Computed values

With r2SCAN+SOC, we obtain for hexagonal Ge2Mo3SiTa3 (space group P-62m, no. 189) a volume of the unit cell (9 atoms) of 140.5 Å³. Calculations on cubic O3SrTi with DFT-PBE yield a volume of the unit cell (Z = 1) of 61.35 Å³ and a volume per atom of 12.27 Å³. With r2SCAN+D3(BJ), we obtain for tetragonal AlZr4 (space group I4/m, no. 87) a volume of the unit cell of 212.8 Å³, a number of formula units Z of 2 and a volume per atom of 21.28 Å³. With DFT (r2SCAN), we obtain for monoclinic B4Ca2MoRu3 (space group P2/m, no. 10) a volume of the unit cell of 273.4 Å³ and a number of formula units Z of 2. With rVV10, we obtain for monoclinic BrCoF (space group P2_1/m, no. 11) a volume of the unit cell (Z = 2) of 107.4 Å³ and a volume per atom of 17.89 Å³. Calculations on Lu4S4TeSe (space group C2/m) with DFT (r2SCAN) yield a volume of the unit cell of 538.3 Å³ and a number of formula units Z of 2. Calculations on tetragonal Au2Ti (space group I4/mmm, no. 139) with DFT (r2SCAN) yield a volume of the unit cell of 101.3 Å³, a number of atoms in the cell of 6 and a volume per atom of 16.89 Å³. With DFT (r2SCAN), we obtain for In2SbTe (space group P4/mmm) a volume of the unit cell of 116.1 Å³ and a number of formula units Z of 1. With PBE+U, we obtain for EuMn6Sn4Ge2 (space group P6/mmm) a volume of the unit cell of 222.2 Å³, a number of atoms in the cell of 13 and a volume per atom of 17.09 Å³. With DFT-PBE, we obtain for orthorhombic HfTaW (space group Imma, no. 74) a volume of the unit cell (Z = 4) of 230.3 Å³. With DFT (r2SCAN), we obtain for hexagonal AlC2Hf4Se (space group P-6m2, no. 187) a volume of the unit cell of 129.8 Å³, a number of formula units Z of 1 and a volume per atom of 16.22 Å³. Calculations on rhombohedral NiPd2Zr (space group R3m, no. 160) with DFT (r2SCAN) yield a volume of the unit cell (hexagonal axes) of 541.1 Å³ and a number of atoms in the cell of 36. Calculations on WMo3 (space group P4/nmm) with EAM (force field) yield a volume of the unit cell of 126.1 Å³ and a number of formula units Z of 2. With r2SCAN+rVV10, we obtain for ZnBN (space group P-3m1) a volume of the unit cell (Z = 4) of 130.8 Å³. Calculations on Sr14Al8Bi3 (space group R-3) with DFT (r2SCAN) yield a volume of the unit cell (hexagonal axes, Z = 6) of 5234 Å³ and a volume per atom of 34.89 Å³. Calculations on orthorhombic Ba3Mg4Sn4 (space group Immm, no. 71) with DFT (r2SCAN) yield a volume of the unit cell (22 atoms) of 676.5 Å³.